We ran MACE-MPA-0 (machine-learned potential) on GaRh$_{2}$Zr (Fm$\bar{3}$m, no. 225) and found that its cell volume per atom is 16 Å^3/atom.
We ran r²SCAN+rVV10 on K$_{3}$O$_{4}$Ta (P2/c, no. 13) and found that its incompressibility is 63 GPa.
We ran r²SCAN+rVV10 with HSE06 band edges on a native mercury interstitial in Hg$_{3}$Rb$_{2}$S$_{4}$ (Ibam, no. 72) (remark: further charges may be stable) and found that its (2+/0) transition level above the valence band is 1.55 eV and its (2+/0) transition level below the conduction band is 1.17 eV.
When beta-zirconium nitride bromide (temperature: 300 K) is calculated with r²SCAN+rVV10, the median free path ℓ of the phonons that carry heat is 53 nm, the median group velocity of heat-carrying phonons is 2.8 km s⁻¹ and the median lifetime of heat-carrying phonons is 16 ps.